{"compound": "PdCu3/GaN(10-10)", "method": "r²SCAN", "interfacial energy σ [J m-2]": 1.75}
{"compound": "rutile SnO2", "space_group": "P42/mnm", "system": "+1.5% biaxial strain in the (100) plane", "method": "GGA-PBEsol", "average electron effective mass [m₀]": 0.17, "measured": "unstrained SnO2 (P42/mnm): electron mass = 0.3 m_e (density-of-states)"}
{"compound": "a-AlBON (24.8 at.% Al, 18 at.% B, 43.5 at.% O and 13.7 at.% N)", "method": "r²SCAN+rVV10", "remark": "a learned potential made the glass", "density [g cm⁻³]": 2.779, "elastic modulus (E) [GPa]": 141.310, "average cation coordination number": 3.874, "average bond distance [angstrom]": 1.694, "energy of formation from the elements [eV/atom]": -2.460}
{"compound": "lithium zinc germanide Li2ZnGe", "space_group": "P6_3/mmc", "method": "r²SCAN", "ηQ(Ge)": 0.00, "Ge quadrupolar coupling constant CQ (absolute value) [MHz]": 2.53, "highest zero-field quadrupole resonance frequency of the Ge nuclei [MHz]": 0.422}
{"compound": "Y2P2Se6", "space_group": "P-1", "system": "no spin", "method": "r²SCAN+rVV10", "density [g cm⁻³]": 4.66, "cohesive energy Ec [eV/atom]": 4.29}
{"compound": "Sc2Mg3Ag intermetallic", "space_group": "Pmm2", "method": "r²SCAN", "magnetization M [μB/atom]": 0.14}
{"compound": "In2Se2S", "space_group": "I41md", "system": "In vacancy, in the growth that favours it most", "method": "r²SCAN+rVV10 with HSE06 band edges", "remark": "further charges may be stable", "formation energy at the VBM for charge state +1 [eV]": 0.47, "formation energy at the VBM for charge state 0 [eV]": 1.62, "formation energy at the VBM for charge state -1 [eV]": 2.74, "formation energy at the VBM for charge state -2 [eV]": 4.50, "formation energy at the VBM for charge state -3 [eV]": 6.31}
{"compound": "HfZrZn2Al", "space_group": "Amm2", "method": "r²SCAN", "calculated band gap Eg [eV]": 0.00}